DFT results

PdSn3 in Cmce, orthorhombic, under biaxial strain of +2% in the (100) plane by GGA-PBEsol (remark: doubtful) -> E_strained − E_unstrained 8.180 meV/atom